r2SCAN meta-GGA run on Sc₂VCo₃ in P6₃/mmc finished: V_zz(Sc) = 1.39 ×10²¹ V/m², EFG asymmetry (Sc) = 0.00, absolute value of the nuclear quadrupole coupling constant of scandium = 7.37 MHz, frequency of the uppermost Sc NQR line = 1.58 MHz, V_zz(V) = -3.54 ×10²¹ V/m², EFG asymmetry (V) = 0.00